{"formula": "ordered Hg0.6Zn0.4Te", "sg": "I-4m2", "case": "under uniaxial strain of +2.4% in the [001] direction, other dimensions fixed", "xc": "Stillinger-Weber (force field)", "lowest q = 0 optical phonon frequency ν_opt (minus sign if imaginary) [cm-1]": 31.67}
{"formula": "Ti6C", "sg": "P-31m", "xc": "r2SCAN", "lowest q = 0 optical phonon frequency ν_opt (minus sign if imaginary) [cm-1]": 138.8}
{"formula": "TiRh3", "sg": "Pm-3m", "case": "-1.5% axial strain in the [111] direction", "xc": "HSE03", "lowest q = 0 optical phonon frequency ν_opt (minus sign if imaginary) [cm-1]": 169.4}
{"formula": "LaCuO", "sg": "P4/nmm", "case": "using the LaAuO cell parameters", "xc": "HISS", "lowest q = 0 optical phonon frequency ν_opt (minus sign if imaginary) [cm-1]": -36.27}
{"formula": "spinel Ni2GeO4", "case": "+1% equibiaxial strain in (001)", "xc": "HSE06", "lowest q = 0 optical phonon frequency ν_opt (minus sign if imaginary) [cm-1]": 158.9}
{"formula": "VMoSi3Ge", "sg": "Cm", "case": "+4.5% equibiaxial strain in (100)", "xc": "PBEsol", "lowest q = 0 optical phonon frequency ν_opt (minus sign if imaginary) [cm-1]": 154.1}
{"formula": "Mn2FeSi", "sg": "F-43m", "xc": "HSE06", "remark": "not the ground state; doubtful", "lowest q = 0 optical phonon frequency ν_opt (minus sign if imaginary) [cm-1]": 153.6}
{"formula": "YAuSTe", "sg": "R-3m", "xc": "vdW-DF2", "lowest q = 0 optical phonon frequency ν_opt (minus sign if imaginary) [cm-1]": -33.97}
{"formula": "Sn3Ge8Si", "sg": "P3m1", "case": "+6.75% shear deformation between [11-20] and [0001]", "xc": "GFN1-xTB (tight binding)", "lowest q = 0 optical phonon frequency ν_opt (minus sign if imaginary) [cm-1]": 24.04}
{"formula": "CdCN2", "sg": "R-3m", "case": "+3% biaxial strain in the (11-20) plane", "xc": "r2SCAN", "lowest q = 0 optical phonon frequency ν_opt (minus sign if imaginary) [cm-1]": 142.9}
{"formula": "ZnSiN2", "sg": "I-42d", "case": "+2% equibiaxial strain in (110)", "xc": "LDA", "lowest q = 0 optical phonon frequency ν_opt (minus sign if imaginary) [cm-1]": 176.0}
{"formula": "GaAl3P3Sb", "sg": "Cm", "case": "-2% axial strain in the [010] direction", "xc": "HISS", "lowest q = 0 optical phonon frequency ν_opt (minus sign if imaginary) [cm-1]": 70.34}